Calculated properties

r2SCAN+rVV10 run on BaAgCdCl6 [C2] finished: atomic volume = 28.6 Å³ per atom